First-principles data

## triclinic CuLu3O6 (P-1)
Boltzmann equation in r²SCAN+U results
mode-averaged phonon linewidth normalized by frequency at 300 K in r2SCAN with a Hubbard U correction: 2.7 %
average lattice thermal conductivity at 300 K from the Boltzmann transport equation with r2SCAN+U: 7.66 W m-1 K-1